DFT results

Task: estimate the r²SCAN result for MgPd6Si4 (P-6m2, No. 187).
Answer: wavelength of the reflectance dip 510 nm and dip reflectance 47 %

Task: estimate the r²SCAN result for CdCs2F6Rb (Fm-3m, No. 225).
Answer: wavelength of the reflectance dip 740 nm and dip reflectance 2 %

Task: estimate the r²SCAN result for MgRh2Ti (Fm-3m, No. 225).
Answer: wavelength of the reflectance dip 580 nm and dip reflectance 41 %

Task: estimate the r²SCAN result for C2OSe3Y6 (C2/m, No. 12).
Answer: wavelength of the reflectance dip 410 nm and dip reflectance 20 %